Task: estimate the r2SCAN meta-GGA result for tetragonal Ac5OsS4 in I4/m.
Answer: unit cell volume 591.0 Å³ and number of formula units Z 2

Q: What does MACE-MPA-0 (machine-learned potential) give for monoclinic EuMg5 in C2/m (remark: doubtful: it relaxed to a cell whose proportions differ from the given one's by over 8%)?
A: The unit cell volume (Z = 2) is 313.3 Å³ and the volume per atom is 26.11 Å³.